DFT results

With PBEsol, we obtain for LuNi₂Si₂ in I4/mmm (+2% uniaxial strain along [100], other dimensions held) a lowest optical-branch frequency at the BZ center (negative for an imaginary mode) of 132.2 1/cm. Calculations on Fe₃Pt₃Sb₂As in P-6 with PET-OMat-S (machine-learned potential) yield a lowest optical-branch frequency at the BZ center (negative for an imaginary mode) of -45.42 1/cm. With MACE-MPA-0 (machine-learned potential), we obtain for Ca₆Se₃O₂ in C2/m a lowest optical-branch frequency at the BZ center (negative for an imaginary mode) of 75.29 1/cm. Calculations on Ca₃CdO₄ in Pmmm (-1% biaxial strain in the (001) plane) with r2SCAN yield a lowest optical-branch frequency at the BZ center (negative for an imaginary mode) of 110.9 1/cm, an average high-frequency dielectric constant of 3.927 and a n_avg (long-wavelength limit, mean over directions) of 1.982. Calculations on NbSe₂I₂ in C2/m with rVV10 yield a lowest optical-branch frequency at the BZ center (negative for an imaginary mode) of 46.90 1/cm. Calculations on ordered In₀.₅Ga₁.₅NAs in P3m1 with r2SCAN yield a lowest optical-branch frequency at the BZ center (negative for an imaginary mode) of 34.70 1/cm. With PBEsol, we obtain for ordered In₀.₅Ga₀.₅As in R3m a lowest optical-branch frequency at the BZ center (negative for an imaginary mode) of 36.16 1/cm. With SevenNet-l3i5 (machine-learned potential), we obtain for Pb₅Se₇ in C2/m a lowest optical-branch frequency at the BZ center (negative for an imaginary mode) of -135.9 1/cm. Calculations on YIn₂AlN₄ in Pm with PBEsol yield a lowest optical-branch frequency at the BZ center (negative for an imaginary mode) of 86.61 1/cm. Calculations on MgSc₂Au in P4/mmm with PBEsol yield a lowest optical-branch frequency at the BZ center (negative for an imaginary mode) of 98.98 1/cm. Calculations on ordered AuBr₀.₅I₀.₅ in P-42₁m (+1% uniaxial strain along [110]) with HSE06+D3(BJ) (remark: doubtful: it relaxed to a cell whose proportions differ from the given one's by over 8%) yield a lowest optical-branch frequency at the BZ center (negative for an imaginary mode) of 23.70 1/cm. Calculations on LaFe2C2 in I4/mmm (+4.5% biaxial strain in the (001) plane, other dimensions held) with PBEsol yield a lowest optical-branch frequency at the BZ center (negative for an imaginary mode) of 83.47 1/cm. With HSE06, we obtain for Na₂PbGeSe₄ in Cm (+2.25% biaxial strain in the (010) plane, other dimensions held) a lowest optical-branch frequency at the BZ center (negative for an imaginary mode) of 39.13 1/cm. Calculations on InGa4As5 in I-4 with r2SCAN yield a lowest optical-branch frequency at the BZ center (negative for an imaginary mode) of 81.35 1/cm, a lattice thermal conductivity at 300 K, averaged over x, y and z of 21.88 W m⁻¹ K⁻¹, a basal-plane (⊥ c) lattice thermal conductivity at T = 300 K of 21.79 W m⁻¹ K⁻¹, a lattice thermal conductivity κ_L along c at 300 K of 22.06 W m⁻¹ K⁻¹ and an isotropic average of the lattice thermal conductivity tensor at 300 K in the absence of isotopic disorder of 22.08 W m⁻¹ K⁻¹. Calculations on MgSc₂HfO₆ in R-3 with PET-OMAD-S+D3(BJ) (machine-learned potential) yield a lowest optical-branch frequency at the BZ center (negative for an imaginary mode) of 129.2 1/cm, a lattice thermal conductivity at 300 K, averaged over x, y and z of 8.628 W m⁻¹ K⁻¹, a basal-plane (⊥ c) lattice thermal conductivity at T = 300 K of 10.16 W m⁻¹ K⁻¹, a lattice thermal conductivity κ_L along c at 300 K of 5.563 W m⁻¹ K⁻¹ and an isotropic average of the lattice thermal conductivity tensor at 300 K in the absence of isotopic disorder of 8.670 W m⁻¹ K⁻¹. With PBEsol, we obtain for BaPBiO₆ in P312 (on the lattice of BaVBiO6) a lowest optical-branch frequency at the BZ center (negative for an imaginary mode) of 82.21 1/cm. Calculations on BaCrF₆ in R-3m with r2SCAN (remark: doubtful: the run may have ended in a false, metastable or unconverged electronic or spin state) yield a lowest optical-branch frequency at the BZ center (negative for an imaginary mode) of -639.1 1/cm. Calculations on VNO in I4₁md with optB88-vdW yield a lowest optical-branch frequency at the BZ center (negative for an imaginary mode) of -245.6 1/cm. Calculations on W₅AlN₆ in P3m1 with PET-OMat-S (machine-learned potential) yield a lowest optical-branch frequency at the BZ center (negative for an imaginary mode) of 37.28 1/cm. With MACE-MPA-0 (machine-learned potential), we obtain for Y₄PtAl₃ in Pmm2 a lowest optical-branch frequency at the BZ center (negative for an imaginary mode) of 43.04 1/cm. Calculations on ordered PbSe₀.₅Te₀.₅ in Pmm2 (+1.6% uniaxial strain along [010]) with r2SCAN yield a lowest optical-branch frequency at the BZ center (negative for an imaginary mode) of -55.31 1/cm. With r2SCAN, we obtain for Na2In2S3Te in C2 a lowest optical-branch frequency at the BZ center (negative for an imaginary mode) of 58.43 1/cm, an average high-frequency dielectric constant of 4.652 and a n_avg (long-wavelength limit, mean over directions) of 2.157. With r2SCAN, we obtain for ordered ScGe₀.₅Sn₀.₅O₃ in R3 a lowest optical-branch frequency at the BZ center (negative for an imaginary mode) of 92.25 1/cm, an average high-frequency dielectric constant of 5.049, a n_avg (long-wavelength limit, mean over directions) of 2.247 and an optical anisotropy Δn (n_e − n_o) of -0.056. With HSE06, we obtain for GeSi3 in I-42d (+3% uniaxial strain along [100], other dimensions held) a lowest optical-branch frequency at the BZ center (negative for an imaginary mode) of 125.9 1/cm.